First-principles data

crystal  space group  functional  remark  total spin moment per formula unit [μB]
SiTe  R3m  optB86b-vdW  -  0.00
Mg4MnCd3S4Te4  Cm  PBEsol+SOC  another spin order may be lower  5.00